Task: estimate the PW91 result for AgAu2N [P4/mmm].
Answer: volume of the conventional unit cell (Z = 1) 80.53 Å³ and volume per atom 20.13 Å³

Task: estimate the PBEsol result for trigonal Mn2NiPt9 [P-3m1, No. 164].
Answer: volume of the conventional unit cell (Z = 1) 172.2 Å³

Q: What does r²SCAN+rVV10 give for MgHg4S5 [I-4m2]?
A: The volume of the conventional unit cell is 498.6 Å³ and the number of atoms in the cell is 20.

Q: What does MACE-MPA-0 (machine-learned potential) give for paraelectric LN?
A: The volume of the conventional unit cell (hexagonal axes) is 334.9 Å³ and the number of atoms in the cell is 30.